First-principles data

r2SCAN run on BaAu4Zn6 in P-6m2 finished: distance to the convex hull = 45 meV/atom, cohesive energy (E_coh) = 2.59 eV/atom, DOS at EF = 0.45 per eV per atom, bare linear specific-heat coefficient γb = 11.6 mJ/(mol K²), mass density = 10.65 g/cm³, formation energy per atom including spin-orbit coupling = -0.373 eV/atom
r2SCAN run on Zr₄AuC₂S in P6̄m2 finished: distance to the convex hull = 40 meV/atom, cohesive energy (E_coh) = 6.70 eV/atom, DOS at EF = 0.46 per eV per atom, bare linear specific-heat coefficient γb = 8.72 mJ/(mol K²), mass density = 7.87 g/cm³, formation energy per atom including spin-orbit coupling = -1.159 eV/atom
r2SCAN+rVV10 run on L-SbOF in Pnma finished: CV at 50 K = 18.0 J/(mol K), CV at 100 K = 34.5 J/(mol K), CV at 200 K = 52.8 J/(mol K), CV at 298 K = 61.8 J/(mol K), CV at 600 K = 70.8 J/(mol K), CV at 1000 K = 73.2 J/(mol K)
r2SCAN run on Ca-Mg-Ag compound Ca₃Mg₂Ag₇ in R3̄m finished: distance to the convex hull = 28 meV/atom, cohesive energy (E_coh) = 2.71 eV/atom, DOS at EF = 0.50 per eV per atom, bare linear specific-heat coefficient γb = 14.2 mJ/(mol K²), mass density = 5.87 g/cm³
r2SCAN run on La-Fe-Sn compound La₂FeSn₂ in C2/m finished: distance to the convex hull = 146 meV/atom, cohesive energy (E_coh) = 4.40 eV/atom, DOS at EF = 0.47 per eV per atom, bare linear specific-heat coefficient γb = 5.50 mJ/(mol K²), mass density = 6.82 g/cm³, formation energy per atom including spin-orbit coupling = -0.593 eV/atom
r2SCAN+rVV10 run on indium zirconium telluride (In₂Zr₃Te₆) in C2/m finished: distance to the convex hull = 54 meV/atom, cohesive energy (E_coh) = 4.29 eV/atom, DOS at EF = 0.45 per eV per atom, bare linear specific-heat coefficient γb = 11.7 mJ/(mol K²), mass density = 6.23 g/cm³, formation energy per atom including spin-orbit coupling = -0.804 eV/atom
r2SCAN run on ytterbium manganese germanide (YbMnGe) in Pnma finished: distance to the convex hull = 0.0 meV/atom, cohesive energy (E_coh) = 3.67 eV/atom, DOS at EF = 0.61 per eV per atom, bare linear specific-heat coefficient γb = 4.32 mJ/(mol K²), mass density = 8.31 g/cm³, formation energy per atom including spin-orbit coupling = -0.640 eV/atom
PBEsol+DMFT run on barium copper gold oxide (Ba₂CuAuO₄) in P4/mmm, -3% biaxial strain in the (100) plane, other dimensions held finished: γel = 19.344 mJ/(mol K²)
PBEsol+DMFT run on zirconium tantalum niobium nitride (ZrTaNbN) in P4mm finished: γel = 5.124 mJ/(mol K²)
r2SCAN run on scandium nickel antimonide (ScNiSb₂) in P4/nmm finished: distance to the convex hull = 159 meV/atom, cohesive energy (E_coh) = 4.02 eV/atom, DOS at EF = 0.59 per eV per atom, bare linear specific-heat coefficient γb = 5.56 mJ/(mol K²), mass density = 7.08 g/cm³, formation energy per atom including spin-orbit coupling = -0.579 eV/atom
PBEsol run on ordered GaAs₀.₇₅P₀.₂₅ in Cm finished: linear CTE α_avg (300 K) = 5.213 ppm/°C, macroscopic Grüneisen parameter at 300 K = 0.657, molar heat capacity at constant pressure and 300 K = 45.98 J/(mol K), entropy at 298.15 K = 63.28 J/(mol K)
r2SCAN run on Nb-Pt-In compound Nb₁₂Pt₃In in Pmmm finished: distance to the convex hull = 14 meV/atom, cohesive energy (E_coh) = 6.40 eV/atom, DOS at EF = 1.17 per eV per atom, bare linear specific-heat coefficient γb = 44.0 mJ/(mol K²), mass density = 10.69 g/cm³, formation energy per atom including spin-orbit coupling = -0.368 eV/atom
PBEsol+DMFT run on Cu6BiSbSe8 in Amm2, +2.4% biaxial strain in the (001) plane (remark: doubtful: differences from other cells or methods may come from unequal k-meshes, smearings or other settings) finished: γel = 23.78 mJ/(mol K²)
a learned potential, harmonic, on a structure that the potential relaxed and DFT didn't run on sodium manganese aluminum fluoride (Na₅Mn₂AlF₁₂) in P2₁/c finished: edge ratio ν_high/ν_low of the lowest-lying vibrational band gap predicted by an ML potential (1 for a gapless spectrum) = 1.02, ZPE (MLIP) = 48.5 meV/atom, vibrational contribution to the entropy at T = 298 K (ML potential) = 506 J/(mol K)
a learned potential, harmonic, at constant volume, without any electrons' part, on a structure that the potential relaxed and DFT didn't run on indium gallium aluminum oxide (InGa₂AlO₆) in Pna2₁ finished: harmonic vibrational heat capacity at T = 298 K using a machine-learning force field (MLFF) = 178 J/(mol K)
PET-OMat, harmonic, at constant volume, on a structure that the potential relaxed and DFT didn't run on lanthanum rhodium carbide (La₈Rh₁₃C₆) in P1 finished: harmonic vibrational heat capacity at T = 298 K using a machine-learning force field (MLFF) = 602 J/(mol K)
r2SCAN+rVV10 run on Be₂(BO₃)(OH)·H₂O in P1 finished: CV at 50 K = 11 J/(mol K), CV at 100 K = 35 J/(mol K), CV at 200 K = 82 J/(mol K), CV at 298 K = 122 J/(mol K), CV at 600 K = 195 J/(mol K), CV at 1000 K = 232 J/(mol K)
r2SCAN+U run on FeGeIrO₆ in P3̄1c finished: distance to the convex hull = 86 meV/atom, DOS at EF = 0.17 per eV per atom, bare linear specific-heat coefficient γb = 3.60 mJ/(mol K²), mass density = 7.53 g/cm³, formation energy per atom including spin-orbit coupling = -1.401 eV/atom
r2SCAN run on RbCdPO₄ in P2₁/m finished: CV at 50 K = 40.6 J/(mol K), CV at 100 K = 74.2 J/(mol K), CV at 200 K = 107.8 J/(mol K), CV at 298 K = 128.1 J/(mol K), CV at 600 K = 156.8 J/(mol K), CV at 1000 K = 167.3 J/(mol K)
r2SCAN run on Y-Sc-Au compound YSc₂Au₃ in P4/mmm finished: distance to the convex hull = 20 meV/atom, cohesive energy (E_coh) = 4.61 eV/atom, DOS at EF = 0.60 per eV per atom, bare linear specific-heat coefficient γb = 8.40 mJ/(mol K²), mass density = 10.38 g/cm³, formation energy per atom including spin-orbit coupling = -0.905 eV/atom
r2SCAN run on TiFeRhGa in F-43m finished: CV at 50 K = 13.2 J/(mol K), CV at 100 K = 49.6 J/(mol K), CV at 200 K = 82.0 J/(mol K), CV at 298 K = 91.2 J/(mol K), CV at 600 K = 97.6 J/(mol K), CV at 1000 K = 98.8 J/(mol K)
r2SCAN+rVV10 run on bismuth rhodium telluride (BiRh₂Te₂) in P6₃/mmc finished: distance to the convex hull = 96 meV/atom, cohesive energy (E_coh) = 4.17 eV/atom, DOS at EF = 0.40 per eV per atom, bare linear specific-heat coefficient γb = 4.75 mJ/(mol K²), mass density = 9.70 g/cm³, formation energy per atom including spin-orbit coupling = -0.307 eV/atom
r2SCAN run on Mo-Ni-Pd compound MoNi₆Pd in P4/mmm finished: distance to the convex hull = 52 meV/atom, cohesive energy (E_coh) = 4.69 eV/atom, DOS at EF = 0.57 per eV per atom, bare linear specific-heat coefficient γb = 10.72 mJ/(mol K²), mass density = 9.91 g/cm³
r2SCAN run on Y-Ru-In compound Y₆Ru₂In in Immm finished: distance to the convex hull = 4 meV/atom, cohesive energy (E_coh) = 4.81 eV/atom, DOS at EF = 0.86 per eV per atom, bare linear specific-heat coefficient γb = 18.18 mJ/(mol K²), mass density = 5.99 g/cm³
r2SCAN run on Y2Pt5Ga4 in Fmmm finished: distance to the convex hull = 110 meV/atom, cohesive energy (E_coh) = 5.29 eV/atom, DOS at EF = 0.39 per eV per atom, bare linear specific-heat coefficient γb = 10.2 mJ/(mol K²), mass density = 11.73 g/cm³, formation energy per atom including spin-orbit coupling = -0.908 eV/atom
r2SCAN, quasi-harmonic to first order, at constant pressure, with the electrons' part, if any run on niobium gallium carbide MAX phase (Nb2GaC) finished: constant-pressure heat capacity Cp at 300 K computed with the r2SCAN functional = 84.8 J/(mol K)
r2SCAN+rVV10 run on amorphous Al61Mg23B16 oxynitride with 47% N (remark: a learned potential made the glass) finished: vibrational entropy at 300 K = 1.54 k_B per atom, zero-point energy = 96.0 meV/atom
r2SCAN run on Ni-Pd-Cu compound NiPdCu₂ in P4/mmm finished: distance to the convex hull = 88 meV/atom, cohesive energy (E_coh) = 4.13 eV/atom, DOS at EF = 0.63 per eV per atom, bare linear specific-heat coefficient γb = 5.92 mJ/(mol K²), mass density = 9.95 g/cm³
r2SCAN+rVV10 run on thallium tin sulfide (Tl₂Sn₂S₃) in C2/c finished: S_vib(50 K) = 76.3 J/(mol K), S_vib(100 K) = 151.9 J/(mol K), S_vib(200 K) = 253.4 J/(mol K), S_vib(298 K) = 318.5 J/(mol K), S_vib(600 K) = 438.2 J/(mol K), S_vib(1000 K) = 526.4 J/(mol K)
r2SCAN run on vanadium sulfide (V₃S) in I4̄2m finished: S_vib(50 K) = 3.2 J/(mol K), S_vib(100 K) = 19.2 J/(mol K), S_vib(200 K) = 59.2 J/(mol K), S_vib(298 K) = 91.6 J/(mol K), S_vib(600 K) = 156.0 J/(mol K), S_vib(1000 K) = 206.0 J/(mol K)
a learned potential, harmonic, at constant volume, without any electrons' part, on a structure that the potential relaxed and DFT didn't run on ScTaCN in P4/nmm finished: harmonic vibrational heat capacity at T = 298 K using a machine-learning force field (MLFF) = 72.4 J/(mol K)
r2SCAN run on Y2PtIn in P4/mmm finished: distance to the convex hull = 58 meV/atom, cohesive energy (E_coh) = 5.03 eV/atom, DOS at EF = 0.52 per eV per atom, bare linear specific-heat coefficient γb = 4.88 mJ/(mol K²), mass density = 8.44 g/cm³, formation energy per atom including spin-orbit coupling = -0.934 eV/atom